We ran PBE on Y2W3Si4 (P21/c) and found that its cell volume V (Z = 2) is 303.1 Å³.
We ran rVV10 on Sn₄S₇Te (Pm, #6) and found that its cell volume V is 300.1 Å³ and its number of formula units Z is 1.
When In₄Ga₃AlN₈ (Pm, #6) is calculated with PBE, the cell volume V is 219.0 Å³ and the number of formula units Z is 1.
We ran LDA on RbNaO (P4/nmm) and found that its cell volume V is 124.0 Å³, its number of atoms in the cell is 6 and its volume per atom is 20.67 Å³.
When Al₂W₅ (R3̄m, #166) is calculated with r2SCAN+D3(BJ)-ATM+SOC, the cell volume V (hexagonal axes) is 324.3 Å³ and the number of atoms in the cell is 21.
When HgPt₂Se₃ (R3̄m, #166) is calculated with r2SCAN+rVV10, the cell volume V (hexagonal axes, 36 atoms) is 878.0 Å³.
When In₄As₃Sb (P4̄m2, #115) is calculated with PET-OMAD-S (machine-learned potential), the cell volume V is 238.2 Å³ and the number of formula units Z is 1.
When C14 Laves phase NbFe₂ is calculated with SevenNet-0 (machine-learned potential), the cell volume V (Z = 4) is 156.3 Å³.
When Bi2SbAsSeTe5 (Pm) is calculated with PBE+D3(BJ), the cell volume V is 305.4 Å³ and the number of formula units Z is 1.
When Tl₂Ni(PO₄)(OH) (P2₁, #4) is calculated with r2SCAN, the cell volume V (20 atoms) is 309.0 Å³.
We ran HSE06 on Li2Ba2CeO5 (C2/m) and found that its cell volume V is 299.4 Å³ and its number of atoms in the cell is 20.
When Pd₂In₃ (P3̄m1, #164) is calculated with r2SCAN+SOC, the cell volume V (Z = 1) is 99.75 Å³.
We ran r2SCAN on BaBi₂Ta₂O₉ (barium bismuth tantalate) (Cmc2₁, #36) and found that its cell volume V is 799.1 Å³ and its number of atoms in the cell is 56.
When Ca2TiSiO6 (P4/mmm) is calculated with rigid-ion Morse (force field), the cell volume V (Z = 1) is 105.0 Å³ and the volume per atom is 10.50 Å³.
We ran PBEsol on W₄V₂CN (P3̄m1, #164) and found that its cell volume V is 102.5 Å³ and its number of atoms in the cell is 8.
When CdSe (cadmium(II) selenide) (I4̄3m, #217) is calculated with PBEsol, the cell volume V (16 atoms) is 573.4 Å³.
We ran r2SCAN on InSbNAs (P3m1, #156) and found that its cell volume V is 90.52 Å³, its number of formula units Z is 1 and its volume per atom is 22.63 Å³.
We ran r2SCAN+rVV10 on Hg₃Rh₂S₆ (C2/m, #12) and found that its cell volume V (Z = 2) is 463.3 Å³.
We ran PBEsol on CrIr3 (P63/mmc) and found that its cell volume V is 106.7 Å³, its number of atoms in the cell is 8 and its volume per atom is 13.34 Å³.
We ran PET-OMat-S+D3(BJ) (machine-learned potential) on Bi₅SbTe₉ (Cm, #8) and found that its cell volume V (30 atoms) is 1007 Å³.
We ran BEEF-vdW on NdAlGe (I4₁md, #109) and found that its cell volume V (Z = 4) is 270.2 Å³.
We ran HSE06 on TiWCrC₃ (P3m1, #156) and found that its cell volume V is 58.68 Å³ and its number of atoms in the cell is 6.
We ran PBEsol on NaLiTaNbS₆ (R3, #146) and found that its cell volume V (hexagonal axes, 30 atoms) is 619.0 Å³.
We ran SevenNet-l3i5 (machine-learned potential) on KRbNaInF6 (F-43m) and found that its cell volume V is 679.8 Å³ and its number of formula units Z is 4.
We ran MACE-MPA-0 (machine-learned potential) on SrRuGa (P4/nmm) and found that its cell volume V (Z = 2) is 149.7 Å³ and its volume per atom is 24.95 Å³.
When SrMg2Ga2 (I4/mmm) is calculated with PBEsol, the cell volume V is 235.5 Å³, the number of atoms in the cell is 10 and the volume per atom is 23.55 Å³.
We ran PET-OMat-S (machine-learned potential) on MnFeTe₂ (P3̄m1, #164) and found that its cell volume V (Z = 1) is 77.48 Å³ and its volume per atom is 19.37 Å³.
We ran optB88-vdW on L11 NiCu (R-3m) and found that its cell volume V (hexagonal axes, 6 atoms) is 67.55 Å³.
When In₂AsSb (Pmc2₁, #26) is calculated with N12, the cell volume V is 250.7 Å³, the number of formula units Z is 2 and the volume per atom is 31.33 Å³.
We ran MS1 on Ba₃BeN₂O (P4/mmm, #123) and found that its cell volume V is 145.2 Å³ and its number of formula units Z is 1.
We ran r2SCAN on TiVN₂ (C2/m, #12) and found that its cell volume V (8 atoms) is 72.26 Å³.
When In₂ZrN₂ (R3̄m, #166) is calculated with vdW-DF3-opt2, the cell volume V (hexagonal axes) is 265.4 Å³, the number of formula units Z is 3 and the volume per atom is 17.69 Å³.